When the (10-1) surface of Sr2NiUO6 (space group P21/c) (ending in half a plane of O over half a plane of O and O) is calculated with r2SCAN+U, the local magnetic moment of the topmost Ni atoms is 1.59 Bohr magnetons.

When Sc₃Bi₂ (space group R-3m) is calculated with DFT (PBEsol), the incompressibility is 53 GPa.

We ran r2SCAN meta-GGA on GdCo₂Si₂ (space group I4/mmm) and found that its electric field gradient Vzz at Gd is -4.79 ×10²¹ V/m², its EFG asymmetry parameter η at the Gd site is 0.00, its magnitude of the Gd quadrupole coupling constant is 147 MHz, its highest pure quadrupole resonance frequency of gadolinium is 73.5 MHz, its electric field gradient Vzz at Co is -3.90 ×10²¹ V/m² and its EFG asymmetry parameter η at the Co site is 0.00.

We ran r2SCAN+rVV10 on C₈H₂₂I₆N₂ (space group P-1) and found that its electron effective mass along a direction 13° from [1−11] is 0.79 mₑ, its electron effective mass along a direction 25° from [1−1−1] is 20 mₑ and its electron effective mass along a direction 28° from [11−1] is 35 mₑ.

When AcCrOSe₂ (space group C2/m) is calculated with r2SCAN meta-GGA, the O 2p orbital occupancy per atom is 4.7, the O 2p-band center vs. EF (occupied states) is -3.98 eV, the Se 4p orbital occupancy per atom is 4.5 and the Se 4p-band center vs. EF (occupied states) is -2.93 eV.

When NbWCo₃ (space group Cc) is calculated with r2SCAN meta-GGA, the heat of formation is 0.11 eV/atom.

When the (0001) surface of TlYTe2 (space group R-3m) is calculated with r2SCAN+rVV10 (remark: may be polar), the surface formation energy is 0.72 J m⁻².

When RbAg₂BiCl₆ (space group R3) is calculated with r2SCAN+rVV10, the me* is 1.40 mₑ.